Simulation summary

ScInPb2 [P4/mmm] | r2SCAN | magnetic moment 0.0 μB/atom
Rb₃Ga₄AsBr₁₂ [I23] | G₀W₀@r2SCAN, before the exciton | calculated G0W0 band gap without excitonic effects 5.47 eV
half-Heusler TiIrAs [F-43m] | r2SCAN+rVV10 | V/N 17 Å^3/atom
ScAlN₂ [P-4m2] | PBE | CBM effective mass 0.64 m0
RbNaZnTe₂ [C2/m] | r2SCAN | high-frequency dielectric constant ε∞ 4.28
YAcPdSe₂S [Cmcm], compare: mixture | RPBE against the same mixture | energy above the competing-phase mixture (RPBE) 13 meV/atom
demicheleite-(Cl) (BiSCl) [Pnma] | rev-vdW-DF2 | crystal density 5.92 g/cc | energy above the lowest-energy combination of other phases -35 meV/atom; vs experimental value: density 6.04 g/cm³ (298 K, X-ray)
NaFeN [P4/nmm] | r2SCAN | V/N 12 Å^3/atom